First-principles data

[r2SCAN+rVV10 shifted to the HSE06 gap] Hg₃PuS₂Cl₆ (C2/m): theoretical onset above band gap = 0.38 eV, onset of direct absorption at 10 per μm = 3.75 eV, direct absorption at 589 nm = 0.00 per μm, efficiency of an ideal solar cell 0.5 μm thick by direct absorption = 12.7 %
[r2SCAN+rVV10 shifted to the HSE06 gap] K₄Np₃PuS₈ (R3̄m): theoretical onset above band gap = 0.04 eV, onset of direct absorption at 10 per μm = 1.76 eV, direct absorption at 589 nm = 17 per μm, efficiency of an ideal solar cell 0.5 μm thick by direct absorption = 31.5 %
[r2SCAN+rVV10 shifted to the HSE06 gap] Rb₃Tb₃ZrS₈ (R3̄m) (remark: 4f levels left out): theoretical onset above band gap = 0.30 eV, onset of direct absorption at 10 per μm = 3.51 eV, direct absorption at 589 nm = 0.00 per μm, efficiency of an ideal solar cell 0.5 μm thick by direct absorption = 4.2 %
[r2SCAN+rVV10 shifted to the HSE06 gap] Ag2CuBr4 (I-42m): theoretical onset above band gap = 0.15 eV, onset of direct absorption at 10 per μm = 1.71 eV, direct absorption at 589 nm = 15 per μm, efficiency of an ideal solar cell 0.5 μm thick by direct absorption = 27.9 %
[r2SCAN+rVV10 shifted to the HSE06 gap] Eu₂SI₂ (R3̄m): theoretical onset above band gap = 0.19 eV, onset of direct absorption at 10 per μm = 1.78 eV, direct absorption at 589 nm = 28 per μm, efficiency of an ideal solar cell 0.5 μm thick by direct absorption = 23.9 %
[r2SCAN+rVV10 shifted to the HSE06 gap] Tl2PuBr2Cl4 (C2/m): theoretical onset above band gap = 0.10 eV, onset of direct absorption at 10 per μm = 4.24 eV, direct absorption at 589 nm = 0.00 per μm, efficiency of an ideal solar cell 0.5 μm thick by direct absorption = 12.3 %
[r2SCAN shifted to the HSE06 gap] KAsH (C2/m): theoretical onset above band gap = 0.18 eV, onset of direct absorption at 10 per μm = 2.66 eV, direct absorption at 589 nm = 3.5 per μm, efficiency of an ideal solar cell 0.5 μm thick by direct absorption = 21.2 %
[r2SCAN shifted to the HSE06 gap] YScN₂ (R3̄m): theoretical onset above band gap = 0.76 eV, onset of direct absorption at 10 per μm = 1.85 eV, direct absorption at 589 nm = 17 per μm, efficiency of an ideal solar cell 0.5 μm thick by direct absorption = 13.0 %
[r2SCAN+U shifted to the HSE06 gap] Bi₂NiGaO₆ (R3): theoretical onset above band gap = 0.27 eV, onset of direct absorption at 10 per μm = 1.34 eV, direct absorption at 589 nm = 22 per μm, efficiency of an ideal solar cell 0.5 μm thick by direct absorption = 24.2 %
[r2SCAN+U shifted to the HSE06 gap] Ba₃Cr₂TaO₉ (Ama2): theoretical onset above band gap = 0.25 eV, onset of direct absorption at 10 per μm = 1.26 eV, direct absorption at 589 nm = 0.50 per μm, efficiency of an ideal solar cell 0.5 μm thick by direct absorption = 22.3 %
[r2SCAN shifted to the HSE06 gap+SOC] C₂H₈BiGeNS₄ (P2₁): theoretical onset above band gap = 0.10 eV, onset of direct absorption at 10 per μm = 2.75 eV, direct absorption at 589 nm = 0.00 per μm, efficiency of an ideal solar cell 0.5 μm thick by direct absorption = 11.3 %
[r2SCAN+rVV10 shifted to the HSE06 gap] K₂CaPaS₄ (P2/m): theoretical onset above band gap = 0.28 eV, onset of direct absorption at 10 per μm = 4.82 eV, direct absorption at 589 nm = 0.36 per μm, efficiency of an ideal solar cell 0.5 μm thick by direct absorption = 13.0 %
[r2SCAN+rVV10 shifted to the HSE06 gap] Tl₄CeBi₃S₈ (R3̄m): theoretical onset above band gap = 0.00 eV, onset of direct absorption at 10 per μm = 1.15 eV, direct absorption at 589 nm = 0.87 per μm, efficiency of an ideal solar cell 0.5 μm thick by direct absorption = 27.7 %
[r2SCAN+U+rVV10 shifted to the HSE06 gap] CsAgFe₂I₈ (P3̄): theoretical onset above band gap = 0.07 eV, onset of direct absorption at 10 per μm = 2.12 eV, direct absorption at 589 nm = 8.9 per μm, efficiency of an ideal solar cell 0.5 μm thick by direct absorption = 22.3 %
[r2SCAN shifted to the HSE06 gap] FeCm₄OS₆ (P6₃mc): theoretical onset above band gap = 0.14 eV, onset of direct absorption at 10 per μm = 2.69 eV, direct absorption at 589 nm = 0.00 per μm, efficiency of an ideal solar cell 0.5 μm thick by direct absorption = 7.7 %
[r2SCAN shifted to the HSE06 gap] MgNb₄O₁₀ (P1): theoretical onset above band gap = 0.06 eV, onset of direct absorption at 10 per μm = 1.75 eV, direct absorption at 589 nm = 25 per μm, efficiency of an ideal solar cell 0.5 μm thick by direct absorption = 31.3 %
[r2SCAN+rVV10 shifted to the HSE06 gap] CdZn₃Se₄ (Amm2): theoretical onset above band gap = 0.09 eV, onset of direct absorption at 10 per μm = 3.50 eV, direct absorption at 589 nm = 0.85 per μm, efficiency of an ideal solar cell 0.5 μm thick by direct absorption = 19.5 %
[r2SCAN+rVV10 shifted to the HSE06 gap] AuAt (C2/m): theoretical onset above band gap = 0.58 eV, onset of direct absorption at 10 per μm = 2.53 eV, direct absorption at 589 nm = 3.7 per μm, efficiency of an ideal solar cell 0.5 μm thick by direct absorption = 17.3 %
[r2SCAN+rVV10 shifted to the HSE06 gap] PaSbS₄ (C2/m): theoretical onset above band gap = 0.47 eV, onset of direct absorption at 10 per μm = 2.84 eV, direct absorption at 589 nm = 0.00 per μm, efficiency of an ideal solar cell 0.5 μm thick by direct absorption = 12.9 %
[r2SCAN shifted to the HSE06 gap] Cu₂TeS₃ (Cc): theoretical onset above band gap = 0.37 eV, onset of direct absorption at 10 per μm = 2.07 eV, direct absorption at 589 nm = 12 per μm, efficiency of an ideal solar cell 0.5 μm thick by direct absorption = 18.9 %
[r2SCAN+rVV10 shifted to the HSE06 gap] K₂Au₂PaTe₄ (C2/m): theoretical onset above band gap = 0.29 eV, onset of direct absorption at 10 per μm = 2.45 eV, direct absorption at 589 nm = 7.2 per μm, efficiency of an ideal solar cell 0.5 μm thick by direct absorption = 24.2 %
[r2SCAN+rVV10 shifted to the HSE06 gap] Rb₃K₂CuSb₂ (R3̄m): theoretical onset above band gap = 0.64 eV, onset of direct absorption at 10 per μm = 2.46 eV, direct absorption at 589 nm = 0.71 per μm, efficiency of an ideal solar cell 0.5 μm thick by direct absorption = 15.0 %
[r2SCAN+rVV10 shifted to the HSE06 gap] Sr₅Sb₃F (I4/mcm): theoretical onset above band gap = 0.16 eV, onset of direct absorption at 10 per μm = 1.91 eV, direct absorption at 589 nm = 15 per μm, efficiency of an ideal solar cell 0.5 μm thick by direct absorption = 28.7 %
[r2SCAN shifted to the HSE06 gap] LiSrN (Pnma): theoretical onset above band gap = 0.52 eV, onset of direct absorption at 10 per μm = 2.94 eV, direct absorption at 589 nm = 0.49 per μm, efficiency of an ideal solar cell 0.5 μm thick by direct absorption = 13.9 %